AlBP2 (space group P-4m2, #115), uniaxially strained by +2% along [100], zero transverse strain | DFT-PBEsol | strain energy 3.986 meV atom⁻¹ | axial stress under uniaxial loading (tensile positive) 4.220 GPa
6H-SiC (space group P63mc), +1.6% uniaxial strain along [0001], other dimensions held | PET-OMAD-S (machine-learned potential) | strain energy 4.248 meV atom⁻¹ | axial stress under uniaxial loading (tensile positive) 8.053 GPa
wurtzite gallium(III) nitride, (0001) plane strained biaxially by +1.5%, remaining dimensions unchanged | Stillinger-Weber (force field) | strain energy 7.839 meV atom⁻¹ | mean in-plane stress σ∥ (positive = tensile) 7.120 GPa
ZnO (space group F-43m), +2.4% uniaxial strain along [110], other dimensions held | MACE-MPA-0 (machine-learned potential) | strain energy 4.344 meV atom⁻¹ | axial stress under uniaxial loading (tensile positive) 4.589 GPa